Calculated properties

r²SCAN gives SrMgSb (#139) a cell volume V of 356.7 Å³ and a number of atoms in the cell of 12.

EAM (force field) predicts that fcc nickel has a cell volume V (4 atoms) of 43.61 Å³.

LDA predicts that Sc2BiSbSe6 (Cm) has a cell volume V (Z = 2) of 489.4 Å³.

GGA-PBEsol predicts that BaCaTi₂O₆ (#123) has a cell volume V of 120.1 Å³, a number of formula units Z of 1 and a volume per atom of 12.01 Å³.

GGA-PBE predicts that CaSc2SnO6 (P-1) has a cell volume V of 263.0 Å³ and a number of formula units Z of 2.

r²SCAN gives Zr₄AsN₂S (#187) a cell volume V of 123.2 Å³ and a number of formula units Z of 1.

GGA-PBE predicts that CeEuPt2 (Fm-3m) has a cell volume V of 367.7 Å³ and a number of atoms in the cell of 16.

r²SCAN gives Hg₃STe₂ (#9) a cell volume V of 769.1 Å³ and a number of atoms in the cell of 24.

r²SCANh predicts that InAl₃₁Ge₁₆S₁₆ (#3) has a cell volume V of 1405 Å³ and a number of formula units Z of 1.

rev-vdW-DF2 predicts that Lu3S2 (R-3m) has a cell volume V (hexagonal axes) of 325.9 Å³ and a number of atoms in the cell of 15.

rev-vdW-DF2 predicts that AlBN2 (Pmmn) has a cell volume V (Z = 2) of 75.87 Å³ and a volume per atom of 9.484 Å³.

r²SCAN gives Ti₅AuAl₂ (#139) a cell volume V (16 atoms) of 265.1 Å³.